DFT results

Kr (krypton) [P63/mmc, hexagonal]; HSE06+BSE; binding energy of the lowest direct exciton: 2.009 eV; energy of the lowest bright exciton: 6.639 eV; refractive index at 589 nm with excitons: 1.452 [lab value: Kr (solid, Fm-3m): exciton binding energy 1.5 eV (Frenkel exciton ground state), refractive index 1.367 (at 589 nm, 67 K)]
Co0.42Fe0.23Si0.14B0.21 metallic glass; r2SCAN meta-GGA (remark: a learned potential made the glass); density: 7.289 g/cm³; mean coordination: 11.9; mean bond length: 2.416 Å; formation energy: -0.0853 eV/atom
In4Ti8CN3 [P-3m1, trigonal]; r2SCAN meta-GGA; mean Bader charge (Ti): 1.43 e; mean Bader charge (In): -0.86 e; mean Bader charge (C): -2.12 e; mean Bader charge (N): -1.96 e
AlAgGeS4 [I-4, tetragonal]; HSE06 hybrid DFT; electronic permittivity: 5.01; refractive index: 2.24; birefringence: 0.000; reflectance below the gap: 0.146; electronic polarisability: 21.7 Å³ per formula unit
BaPdGa2Ge [I4mm]; r2SCAN meta-GGA; electrons per atom (filled shells, Ba 5p): 5.9; band centre from the Fermi level (filled shells, Ba 5p): -13.35 eV; electrons per atom (filled shells, Pd 4d): 9.3; band centre from the Fermi level (filled shells, Pd 4d): -3.27 eV; electrons per atom (filled shells, Ga 4s): 1.3; band centre from the Fermi level (filled shells, Ga 4s): -5.94 eV
Zr8PtPb7O24 [P1, triclinic]; B3LYP; magnetic moment: 0.0 μB/atom
KNaLaNbO5 [P4/nmm], K vacancy, in the growth that favours it most; r²SCAN with HSE06 band edges (remark: further charges may be stable); formation energy with Fermi level in mid gap: 0.08 eV
Al7P2AsSb4 [R3m, rhombohedral]; PET-OMAD-S (machine-learned potential); lowest optical phonon at the zone centre (negative if imaginary): 31.47 cm⁻¹; mean lattice thermal conductivity at 300 K: 20.29 W/(m K); lattice thermal conductivity across the c axis at 300 K: 21.94 W/(m K); lattice thermal conductivity along the c axis at 300 K: 16.99 W/(m K); mean lattice thermal conductivity at 300 K with a single isotope of each element: 20.52 W/(m K)
CuNiSr2Sb2 [P-6m2, hexagonal]; r2SCAN meta-GGA; resistivity at 300 K: 24 μΩ cm
Ga3AlAg6La2 [P-6m2, hexagonal], on the lattice of Sr2Ag6AlGa3; r2SCAN meta-GGA; density of states within about 0.4 eV of the Fermi level: 0.551 states/eV per atom
ZrTeSe4 [P2/m, monoclinic]; r²SCAN+rVV10; rms displacement along one axis at 0 K (Zr): 0.044 Å; rms displacement along one axis at 0 K (Te): 0.044 Å; rms displacement along one axis at 0 K (Se): 0.044 Å
rutile titanium(IV) oxide [P42/mnm, tetragonal], positive charge carriers (holes); HSE06+SOC; Seebeck coefficient at 600 K (doping 1e+18 per cm³): 677 μV/K; Seebeck coefficient at 600 K (doping 1e+19 per cm³): 479 μV/K; Seebeck coefficient at 600 K (doping 1e+20 per cm³): 282 μV/K; Seebeck coefficient at 600 K (doping 1e+21 per cm³): 106 μV/K
Sr8Bi2Sb3 [Cmmm]; r²SCAN+rVV10; states at the Fermi level: 0.23 per eV per atom
Al2InCl8 [C2/m, monoclinic]; r²SCAN+rVV10; mean Bader charge (In): 1.30 e; mean Bader charge (Al): 2.45 e; mean Bader charge (Cl): -0.78 e
ScLaTe3 [Pnma, orthorhombic]; HSE06 hybrid DFT; calculated band gap: 0.2 eV
tetragonal ZrAl3(001)/hexagonal NbN(10-10) stack; r²SCAN+rVV10; work of separation: 3.45 J/m²; shortest distance across: 1.88 Å; contact potential: -1.18 eV
ZrNi4Ga3 [R-3m]; r2SCAN meta-GGA; reflectance (450 nm): 43 %; reflectance (550 nm): 54 %; reflectance (633 nm): 54 %; reflectance (650 nm): 54 %
wurtzite GaSb [P63mc], C on Sb's site; r²SCAN+rVV10 with HSE06 band edges; transition level above valence band (0/-1): 0.02 eV; transition level below conduction band (0/-1): 0.72 eV
Fm-3m Ir(111) on P63/mmc BN(0001); r²SCAN+rVV10 with HSE06 band edges (remark: this method failed a lab check: a barrier's change between two metals on one substrate); electron barrier: 3.43 eV; hole barrier: 2.08 eV
Al2Ni4TaSc [P4/mmm, tetragonal]; r2SCAN meta-GGA; quadrupole coupling size (Ta): 78.0 MHz; highest NQR line (Ta): 16.7 MHz; field gradient Vzz (Ni): -0.26 ×10²¹ V/m²; field gradient's asymmetry (Ni): 0.63; quadrupole coupling size (Ni): 1.01 MHz; highest NQR line (Ni): 0.537 MHz
InFeLa3S7 [P63, hexagonal], at 300 K; r2SCAN meta-GGA; cubic forces at classical thermal displacements percent of harmonic: 19; four phonon percent of heat carrying phonons scattering: 8; tunnelling percent of conductivity: 32
MnP-type nickel monosilicide [Pnma, orthorhombic]; DFT (PBEsol); lowest optical phonon at the zone centre (negative if imaginary): 157.4 cm⁻¹
Al8Cu2Co [C2/m, monoclinic]; r2SCAN meta-GGA; quadrupole coupling size (Cu): 5.34 MHz; highest NQR line (Cu): 2.76 MHz
GaIn3TeS3 [Pm, monoclinic], +0.5% biaxial strain in the (001) plane; r2SCAN meta-GGA; static dielectric constant: 16
Ag2LaBa [P21/m, monoclinic]; r2SCAN meta-GGA; electrons per atom (filled shells, Ag 4d): 9.8; band centre from the Fermi level (filled shells, Ag 4d): -5.08 eV
Zr3ScO [Pm-3m, cubic]; r2SCAN meta-GGA; elastic constant (C11): 183 GPa; elastic constant (C12): 88.4 GPa; elastic constant (C44): 73.3 GPa
AgKRbP [P21/m, monoclinic]; r²SCAN+rVV10; formation energy: -0.4 eV/atom
Sn2Zn2RbCs3 [Pm, monoclinic]; r2SCAN meta-GGA; quadrupole coupling size (Zn): 38.4 MHz; highest NQR line (Zn): 11.3 MHz
CuYS2 [P-421m, tetragonal]; PET-OMAD-S (machine-learned potential); elastic constant C44: 26.10 GPa; Poisson's ratio (Hill average): 0.334; longitudinal speed of sound in a polycrystal: 5.197 km/s; transverse speed of sound in a polycrystal: 2.592 km/s; elastic Debye temperature: 320.0 K
Cr2AlBa2F11 [P32, trigonal]; r²SCAN+U; electron effective mass: 27.00 m_e
ZnFe6 [R-3m, rhombohedral]; r2SCAN meta-GGA; bulk modulus: 164 GPa
CuPtNi3 [R3m, rhombohedral], at 2.5 GPa; EAM (force field); volume: 12 Å³/atom